DFT results

Within r2SCAN with HSE06 band edges, a tin-site vacancy (V_Sn) in ordered Sn0.75Ge0.25O2 (space group Immm, #71) (4f (0.25, 0.5, 0), growth limit minimizing the defect's ΔHf) is found to have a ΔEf(q = 0) with the Fermi energy at the VBM of 8.42 eV, a ΔEf(q = -1) with the Fermi energy at the VBM of 10.27 eV and a ΔEf(q = -4) with the Fermi energy at the VBM of 16.78 eV.
A substitutional zirconium impurity at the praseodymium site (Zr_Pr) in NaPr(SeO4)2 (space group P-1, #2) (Δμ from equilibrium with the host's decomposition products) was studied in r2SCAN with HSE06 band edges, where its ΔEf(q = +1) with the Fermi energy at the VBM equals -0.98 eV, its ΔEf(q = 0) with the Fermi energy at the VBM equals 2.73 eV and its ΔEf(q = -1) with the Fermi energy at the VBM equals 5.66 eV.
Within r2SCAN with HSE06 band edges, a substitutional silicon impurity at the boron site (Si_B) in YAB (yttrium aluminum borate) (9e position (0.56, 0, 0.5), grown under conditions most conducive to this defect) (remark: further charges may be stable) is found to have a ΔEf(q = +1) with the Fermi energy at the VBM of -2.45 eV, a ΔEf(q = 0) with the Fermi energy at the VBM of 3.47 eV and a ΔEf(q = -1) with the Fermi energy at the VBM of 8.25 eV.
Within r2SCAN with HSE06 band edges, a substitutional antimony impurity at the tin site (Sb_Sn) in copper beryllium tin sulfide Cu2BeSnS4 (space group I-42m, #121) (Δμ at the growth limit of lowest defect ΔHf) is found to have a ΔEf(q = +1) with the Fermi energy at the VBM of 0.50 eV, a ΔEf(q = 0) with the Fermi energy at the VBM of 0.94 eV and a ΔEf(q = -1) with the Fermi energy at the VBM of 1.81 eV.
Yttrium on the antimony site (Y_Sb) in YSbSe3 (space group P21/m, #11) (Δμ at the growth limit of lowest defect ΔHf) was studied in r2SCAN+rVV10 with HSE06 band edges, where its ΔEf(q = 0) with the Fermi energy at the VBM equals 0.07 eV.
A vanadium interstitial in magnesium pyrovanadate (Mg2V2O7) (space group P-1, #2) (Δμ at the growth limit of lowest defect ΔHf) was studied in r2SCAN with HSE06 band edges (remark: further charges may be stable), where its ΔEf(q = +5) with the Fermi energy at the VBM equals -8.33 eV, its ΔEf(q = +3) with the Fermi energy at the VBM equals -5.58 eV, its ΔEf(q = +2) with the Fermi energy at the VBM equals -3.46 eV and its ΔEf(q = 0) with the Fermi energy at the VBM equals 2.82 eV.
Within r2SCAN with HSE06 band edges, a substitutional chromium impurity at the yttrium site (Cr_Y) in yttrium thiophosphate (YPS4) (space group I41/acd, #142) (8a site at x = 0, y = 0.25, z = 0.38, growth conditions giving the lowest defect formation energy) (remark: further charges may be stable) is found to have a ΔEf(q = -2) with the Fermi energy at the VBM of 6.38 eV and a ΔEf(q = -3) with the Fermi energy at the VBM of 9.51 eV.
Within r2SCAN with HSE06 band edges, a substitutional lithium impurity at the strontium site (Li_Sr) in barium strontium gold oxide BaSr4Au2O8 (space group I4/mmm, #139) (Δμ at the growth limit of lowest defect ΔHf) (remark: further charges may be stable) is found to have a ΔEf(q = 0) with the Fermi energy at the VBM of 1.84 eV and a ΔEf(q = -1) with the Fermi energy at the VBM of 2.48 eV.